formula; symmetry; system; functional; remark; result; measured
Sr4SeS3; P4/mmm; holes; HSE06 + SOC; -; "thermopower S with 1e+18 carriers/cm³ at room temperature 470 μV/K; thermopower S with 1e+19 carriers/cm³ at room temperature 277 μV/K; thermopower S with 1e+20 carriers/cm³ at room temperature 114 μV/K; thermopower S with 1e+21 carriers/cm³ at room temperature 38 μV/K"; -
Ta2Re4B3; Ima2, no. 46; -; r2SCAN+rVV10; -; ΔEf -0.40 eV atom⁻¹; -
Dy2Al3Si2; C2/m; -; DFT (r2SCAN); -; maximum phonon energy 51 meV; -
La2CuFeO6; C2/m, no. 12; -; r2SCAN+U; -; saturation magnetic polarisation Js 0.30 T; -
BaZrN2(001) (P4/nmm) grown on CdTe(100) (F-43m); -; -; r2SCAN+rVV10; -; "work per unit area to separate the interface into two free surfaces 0.827 J m⁻²; shortest distance across the interface 2.16 Å; potential step due to the interface dipole -2.41 eV"; -
AgCu2SbS4; I-42m, no. 121; Mg_{Cu} defect, growth conditions most conducive to defect formation; r2SCAN with HSE06 band edges; further charges may be stable; energy of formation for net charge +1 with the electron chemical potential at the VBM 0.18 eV; -
Na2PdC2; P-3m1, no. 164; -; DFT (r2SCAN); -; "Fröhlich α (electrons) 0.752; binding energy of the electron polaron 18 meV; polaron effective mass m*p (electron) 0.28 mₑ; hole Fröhlich coupling constant 1.76; binding energy of the hole polaron 47 meV; effective mass of the hole polaron 1.6 mₑ"; -
antiperovskite Ca3BiN; -; -; r2SCAN + SOC; -; "spin-orbit splitting energy Δ0 of the valence band 0.87 eV; spin-splitting energy ΔE (VB) 0.00 meV; α (VB spin splitting) 0.00 eV Å; conduction-electron spin splitting 0.00 meV; k-linear conduction-band spin-splitting coefficient 0.00 eV Å"; -
InGaAsP; R3m, no. 160; -; r2SCAN+rVV10; -; "electric field gradient Vzz at P -1.57 ×10²¹ V/m²; quadrupole asymmetry parameter for phosphorus 0.00"; -
Pb8Zn(BO3)6; R-3, no. 148; -; DFT (r2SCAN); -; ΔEf -1.93 eV atom⁻¹; -
Be5Zn; F-43m, no. 216; -; TPSS; -; average volume per atom 9.0 Å³/atom; -
Zr2NiAs4; P-4m2; -; PET-OMat-S (machine-learned potential); -; average volume per atom 18.2 Å³/atom; -
MgMn2P2O8F2; P1, no. 1; Mg_{Mn} (q = 0) defect (site 1 of 2), 30-atom supercell; DFT (r2SCAN); -; "net spin magnetisation per cell 11 Bohr magnetons; maximum local spin moment 3.339 Bohr magnetons"; -
CaYCuTeS2; Cmcm, no. 63; -; DFT (r2SCAN); -; "n(Y 4d) per atom summed over filled states 1.9; n(Cu 3d) per atom summed over filled states 9.8; Cu 3d-band center vs. VBM (occupied states) -2.62 eV; n(Te 5s) per atom summed over filled states 1.8; Te 5s-band center vs. VBM (occupied states) -11.41 eV; n(Te 5p) per atom summed over filled states 4.9"; -
LaPt4GaAl2; R-3m, no. 166; -; DFT (r2SCAN); -; "volume-normalized absorption cross section of a small nanosphere in water (400–700 nm) 22 μm²/μm³; volume-normalized absorption cross section of a small nanosphere in water (700–1350 nm) 3.6 μm²/μm³"; -
Y6GeAs2Se3; C2/m, no. 12; -; DFT (r2SCAN); -; "Drude plasma frequency 4.11 eV; rms electron group velocity at EF 7.70 ×10⁵ m/s; resistivity–mean free path product (ρλ) 23.1 ×10⁻¹⁶ Ω m²; lowest plasma frequency ωp 3.91 eV; plasma frequency along the direction where it is highest 4.21 eV; product of bulk resistivity and mean free path (ρ0λ) along the optimal axis 21.6 ×10⁻¹⁶ Ω m²"; -
ScHfSn; P4/nmm, no. 129; -; DFT (r2SCAN); -; compression modulus 88 GPa; -
ScF3; Pm-3m; (110) surface, ending in half a plane of F over ScF, from the bulk band edges; hybrid DFT (HSE06); -; surface IP 13.17 eV; -
samarium aluminate perovskite; -; -; DFT (r2SCAN); -; ΔEf -3.61 eV atom⁻¹; formation enthalpy -1790 kJ/mol, or -3.7104 eV/atom (perovskite, 298 K)
CsRb3Na2P2; P3m1, no. 156; -; SevenNet-l3i5 (machine-learned potential); -; compression modulus 15 GPa; -
CuAlTe2(110) (I-42d) grown on BAs(110) (F-43m); -; -; r2SCAN+rVV10; -; "work per unit area to separate the interface into two free surfaces 0.73 J m⁻²; shortest distance across the interface 1.99 Å; potential step due to the interface dipole -0.52 eV"; -
Mg3VNiCu; F-43m; j: 0.32, double counting: fixed, bands: r2scan, kelvin: 600; r2SCAN+DMFT at 600 K with J = 0.32 eV and a fixed double counting; -; magnetic-ion share of the DMFT DOS at the gap edge where that share is smaller (0 if gapless or if a wide band sets the gap) 0.00 %; -
Ac3O4At; P4/mmm, no. 123; -; r2SCAN shifted to the HSE06 gap + SOC; -; "E_onset (direct absorption, α = 1/μm) 3.19 eV; calculated absorption onset energy minus bandgap 0.02 eV; E_onset (direct absorption, α = 10/μm) 4.43 eV; direct contribution to the absorption coefficient at 589 nm 0.00 per μm; theoretical maximum power conversion efficiency of a 0.5 μm thick solar cell from direct absorption 2.7 %"; -
ordered Ga0.25Al0.75N; P3m1, no. 156; uniaxial [0001] strain of +1.5%; DFT (PBEsol); -; "strain energy Es 2.365 meV atom⁻¹; uniaxial stress (tension positive) 5.013 GPa"; -
Mg2GeSiN4; Pmn21, no. 31; -; DFT (r2SCAN); -; energy of the nonpolar reference structure relative to the polar phase 242 meV atom⁻¹; -
RbSb; P212121; -; r2SCAN+rVV10; -; "NN Sb–Sb separation 2.86 Å; NN Rb–Sb separation 3.61 Å"; -
zeta′-Au5Sn; -; -; r2SCAN+rVV10; -; density of electronic states g(E) within roughly 0.4 eV on either side of the Fermi level 0.272 states/eV per atom; -
Im-3m Mo(111) on Fm-3m BaF2(111); -; -; r2SCAN+rVV10; this method failed a lab check: work of separation; work per unit area to separate the interface into two free surfaces 1.33 J m⁻²; -
K2Li2HfS4; C2/m, no. 12; -; DFT (r2SCAN); -; "n-type DOS effective mass 1.9 mₑ; effective density of states at the conduction band edge at room temperature 6.8e+19 per cm³; energy difference between the first and second conduction bands 1.53 eV; valence-band hole effective mass 0.93 mₑ; DOS effective mass m*_DOS (holes) 2.2 mₑ; NV (300 K) 8.3e+19 per cm³"; -
CrRhTe; Cmcm, no. 63; at a pressure of 4 GPa; vdW-DF3-opt1; -; density of electronic states g(E) within roughly 0.2 eV on either side of the Fermi level 0.475 states/eV per atom; -
BaSrVS4; P21/m, no. 11; -; r2SCAN+U+rVV10 and HSE06; -; "vibrational frequency with the highest IR intensity 408 1/cm; IR intensity of the most intense mode 637 km/mol; sum of IR intensities 2508 km/mol; max. polar LO freq. 500 1/cm"; -
Co2PtAl3; P4/mmm; -; MACE-MPA-0 (machine-learned potential); "doubtful: it relaxed to a cell whose proportions differ from the given one's by over 8%; without LO-TO splitting"; ω_max(Γ) 348 1/cm; -